crystal & symmetry & theory & remark & result \\
\hline
hafnium molybdate (HfMo2O8) & P-3m1, no. 164 & PET-OMAD-S+D3(BJ) (machine-learned potential) & doubtful: the cell is unstable against strain in DFT & second-order elastic constant C11 -4.69 GPa; second-order elastic constant C12 183.7 GPa; second-order elastic constant C13 25.87 GPa; second-order elastic constant C33 26.11 GPa; second-order elastic constant C44 -162.6 GPa \\
Ag4RhCu & I422 & PBEsol & doubtful: the cell is unstable against strain in DFT & second-order elastic constant C11 134.5 GPa; second-order elastic constant C12 149.6 GPa; second-order elastic constant C13 95.92 GPa; second-order elastic constant C33 192.1 GPa; second-order elastic constant C44 16.46 GPa \\
YAgP & P-6m2 & SevenNet-0 (machine-learned potential) & - & second-order elastic constant C11 118.8 GPa; second-order elastic constant C12 153.2 GPa; second-order elastic constant C13 66.31 GPa; second-order elastic constant C33 115.4 GPa; second-order elastic constant C44 18.44 GPa \\
Mg7Si4O14(OH)2 & C2 & HSE06 & in the model cell's axes, which needn't be the real crystal's & second-order elastic constant C11 259 GPa; second-order elastic constant C12 65.5 GPa; second-order elastic constant C13 87.0 GPa; second-order elastic constant C33 285 GPa; second-order elastic constant C44 89.5 GPa; second-order elastic constant C66 85.0 GPa \\
β-K2SO4-type thallium selenate & - & revPBE & it relaxed far from the starting structure; from a calculation that gave no moduli & second-order elastic constant C11 8.9 GPa; second-order elastic constant C12 2.2 GPa; second-order elastic constant C13 0.3 GPa; second-order elastic constant C33 0.2 GPa; second-order elastic constant C44 0.0 GPa; second-order elastic constant C66 -1.9 GPa \\
WTi5 & R32, no. 155 & MACE-MPA-0 (machine-learned potential) & - & second-order elastic constant C11 109.8 GPa; second-order elastic constant C12 167.9 GPa; second-order elastic constant C13 120.2 GPa; second-order elastic constant C33 207.8 GPa; second-order elastic constant C44 33.31 GPa \\
Cs2KVI6 & Fm-3m, no. 225 & MACE-MPA-0 (machine-learned potential) & - & second-order elastic constant C11 18.74 GPa; second-order elastic constant C12 3.40 GPa; second-order elastic constant C44 -4.91 GPa \\
AgBS2 & I-42d, no. 122 & PET-OMAD-S (machine-learned potential) & - & second-order elastic constant C11 149.7 GPa; second-order elastic constant C12 91.96 GPa; second-order elastic constant C13 84.41 GPa; second-order elastic constant C33 111.1 GPa; second-order elastic constant C44 -19.28 GPa; largest normal-mode wavenumber at the simulation cell's Brillouin-zone center 641.2 cm-1 \\
NaLaHfO4 & P4/nmm, no. 129 & MACE-MPA-0 (machine-learned potential) & doubtful: the cell is unstable against strain in DFT & second-order elastic constant C11 159.2 GPa; second-order elastic constant C12 27.69 GPa; second-order elastic constant C13 88.04 GPa; second-order elastic constant C33 142.3 GPa; second-order elastic constant C44 -111.1 GPa \\
RbCs2Bi & Fm-3m, no. 225 & PET-OMAD-S (machine-learned potential) & - & second-order elastic constant C11 4.63 GPa; second-order elastic constant C12 13.79 GPa; second-order elastic constant C44 4.68 GPa \\
YInSc2Te2 & P4mm & PBEsol & doubtful: the cell is unstable against strain in DFT & second-order elastic constant C11 50.16 GPa; second-order elastic constant C12 68.17 GPa; second-order elastic constant C13 47.02 GPa; second-order elastic constant C33 91.73 GPa; second-order elastic constant C44 -90.76 GPa \\
zinc tungstate (ZnWO4) & P2/c, no. 13 & BLYP & from a calculation that gave no moduli & second-order elastic constant C11 188 GPa; second-order elastic constant C12 54.3 GPa; second-order elastic constant C13 98.2 GPa; second-order elastic constant C33 255 GPa; second-order elastic constant C44 40.8 GPa; second-order elastic constant C66 1.7 GPa \\